DFT results

With r²SCAN+U, we obtain for MnCrF₅ in C2/c (remark: the magnetic order is undecided) a net magnetic moment of 8.00 μB per formula unit.

With LDA (VWN), we obtain for Fe₃Al₂Si in P3̄m1 a net magnetic moment of 0.00 μB per formula unit.